Calculated properties

At the r²SCAN level, AgNiTe₂ (R3̄m) shows a volume of the unit cell (hexagonal axes) of 260.5 Å³, a number of formula units Z of 3 and a volume per atom of 21.71 Å³.

According to r²SCAN, Y₂HfN₃ (P3̄m1) has a volume of the unit cell of 80.52 Å³ and a number of atoms in the cell of 6.